Simulation summary

compound  symmetry  system  functional  remark  result
Cs₂CdSn₃Se₈  P2₁2₁2₁  barium dopant on a cesium site (Ba_Cs), site 4a at 0.24 0.18 0.16, in the growth that favours it most  r2SCAN+rVV10 with HSE06 band edges  further charges may be stable  formation energy in the +1 charge state with the Fermi level at the valence band maximum -0.47 eV
AlVO4  P-1  Al vacancy, site 2i at 0.46 0.38 0.71, in the growth that favours it most  r2SCAN with HSE06 band edges  further charges may be stable  formation energy in the -3 charge state with the Fermi level at the valence band maximum 11.34 eV
PrOBr  P4/nmm  vacancy on the praseodymium sublattice (V_Pr), in the growth that favours it most  r2SCAN+rVV10 with HSE06 band edges  -  formation energy in the -3 charge state with the Fermi level at the valence band maximum 10.14 eV
BiTaO₄  Pnna  chromium dopant on a tantalum site (Cr_Ta), in the growth that favours it most  r2SCAN with HSE06 band edges  -  formation energy in the 0 charge state with the Fermi level at the valence band maximum 1.24 eV; formation energy in the -1 charge state with the Fermi level at the valence band maximum 3.13 eV; formation energy in the -2 charge state with the Fermi level at the valence band maximum 5.30 eV
Aurivillius-phase SrBi₂Ta₂O₉  Cmc2₁  erbium dopant on a bismuth site (Er_Bi), in the growth that favours it most  r2SCAN with HSE06 band edges  -  formation energy in the +4 charge state with the Fermi level at the valence band maximum -2.61 eV; formation energy in the +3 charge state with the Fermi level at the valence band maximum -1.62 eV; formation energy in the +2 charge state with the Fermi level at the valence band maximum -0.80 eV; formation energy in the 0 charge state with the Fermi level at the valence band maximum 0.72 eV
orthorhombic rubidium copper vanadium sulfide RbCu2VS4  Ama2  substitutional dysprosium impurity at the copper site, 4b (0.25 0.4 0.25), allowed μ_i giving the lowest defect E_form  r2SCAN with HSE06 band edges  further charges may be stable  formation energy in the +2 charge state with the Fermi level at the valence band maximum 0.60 eV; formation energy in the +1 charge state with the Fermi level at the valence band maximum 1.18 eV
YCuTe₂  P3m1  nickel dopant on a copper site (Ni_Cu), in the growth that favours it most  r2SCAN+rVV10 with HSE06 band edges  further charges may be stable  formation energy in the +1 charge state with the Fermi level at the valence band maximum 1.02 eV; formation energy in the 0 charge state with the Fermi level at the valence band maximum 0.77 eV; formation energy in the -1 charge state with the Fermi level at the valence band maximum 1.18 eV
YMgInS4  Imma  F on S's site, site 8i at 0.24 0.25 0.01, in the growth that favours it most  r2SCAN with HSE06 band edges  -  formation energy in the +1 charge state with the Fermi level at the valence band maximum -0.70 eV; formation energy in the 0 charge state with the Fermi level at the valence band maximum 1.00 eV; formation energy in the -1 charge state with the Fermi level at the valence band maximum 3.21 eV